| formula | space group | theory | mass density [g/cm3] | energy relative to the most stable decomposition products [meV per atom] |
|---|---|---|---|---|
| Hf2TiO6 | Pbcn | r²SCAN | 8.04 | 37 |